First-principles data

Calculations on a missing oxygen atom in O<sub>9</sub>P<sub>2</sub>Te<sub>2</sub> (Cc, monoclinic) (crystallographic site 4a located at 0.07, 0.09, 0.17) with r2SCAN with HSE06 band edges yield a (0/+2) thermodynamic transition level above the valence band edge of 2.78 eV, a (0/+2) thermodynamic transition level below the conduction band edge of 2.29 eV, a (−1/0) thermodynamic transition level above the valence band edge of 3.97 eV, a (−1/0) thermodynamic transition level below the conduction band edge of 1.10 eV, a (−2/−1) thermodynamic transition level above the valence band edge of 4.03 eV and a (−2/−1) thermodynamic transition level below the conduction band edge of 1.04 eV.